First-principles data

1. FeAg6Cu2 (#69): PBEsol magnetic moment 0.3 μ_B/atom
2. Ba2CuO3 (#71): r2SCAN magnetic moment 0.0 μ_B/atom
3. Cs3Rb3VBr8 (#166): r²SCAN+U+rVV10 magnetic moment 0.2 μ_B/atom
4. PbZn31O16S16 (#5): r²SCANh magnetic moment 0.0 μ_B/atom
5. Mn4CoPd2Ni (#139): HISS magnetic moment 2.4 μ_B/atom
6. MnRh2Al4 (#123), on the lattice of MnRh2Cd4: PBEsol magnetic moment 0.0 μ_B/atom
7. CrHfF6 (#139), at 3 GPa: PBEsol magnetic moment 0.5 μ_B/atom
8. ScZr2C3 (C2/m): r2SCAN magnetic moment 0.0 μ_B/atom
9. Sr2NiIrO6 (P21/c): r²SCAN+U magnetic moment 0.0 μ_B/atom
10. MnV2Cl6 (C2/m): r²SCAN+U+rVV10 magnetic moment 0.0 μ_B/atom
11. AgMg3O4 (Pm-3m): r2SCAN magnetic moment 0.0 μ_B/atom
12. CrTeS (#216): r2SCAN magnetic moment 0.0 μ_B/atom
13. Mn3AlSi2 (#99): r2SCAN (remark: the magnetic order is undecided) magnetic moment 0.0 μ_B/atom
14. Cr(O2)F4 (#2): r²SCAN+rVV10 magnetic moment 0.0 μ_B/atom
15. LaRhH3 (#221): r2SCAN magnetic moment 0.0 μ_B/atom
16. Cs4WS5 (P21): r2SCAN magnetic moment 0.0 μ_B/atom
17. Rb2VIBr5 (#44): r²SCAN+U+rVV10 magnetic moment 0.1 μ_B/atom
18. CaYPuO6 (#163): r²SCAN+U magnetic moment 0.1 μ_B/atom
19. FePt5Bi (#123): r2SCAN magnetic moment 0.0 μ_B/atom
20. Mn2Ni (I41/amd): r2SCAN magnetic moment 0.0 μ_B/atom
21. CrPN3 (#38): r2SCAN magnetic moment 0.0 μ_B/atom
22. ScRhTe (F-43m): r2SCAN magnetic moment 0.0 μ_B/atom
23. ordered Cd0.25Zn0.75Se0.25S0.75 (#8): r2SCAN magnetic moment 0.0 μ_B/atom
24. Zr3Fe8Al (P3m1): r2SCAN magnetic moment 1.2 μ_B/atom